## AuTiB (Cmcm)
r2SCAN meta-GGA results
volume of the conventional unit cell (Z = 4): 151.2 Å³

## TiS2 (Pnma)
r2SCAN+rVV10 results
cell volume V: 1386 Å³
number of atoms in the cell: 72

## B2 GaRh
r2SCAN meta-GGA results
unit cell volume (Z = 1): 27.08 Å³
volume per atom: 13.54 Å³

## GaCuNi (P3m1)
PET-OMat-S (machine-learned potential) results
volume of the unit cell: 37.95 Å³
number of atoms in the cell: 3

## NiIrZrHf (F-43m)
GGA-PBEsol results
unit-cell volume (Z = 4): 265.4 Å³

## Sn (Ia-3)
GGA-PBE results
volume of the conventional unit cell (16 atoms): 532.5 Å³
volume per atom: 33.28 Å³

## Pt3Y2Si2 (Pbam)
r2SCAN meta-GGA results
cell volume V: 247.4 Å³
number of formula units Z: 2

## TaTiVB3 (Imm2)
GGA-PBEsol results
volume of the conventional unit cell: 131.0 Å³
number of formula units Z: 2
volume per atom: 10.92 Å³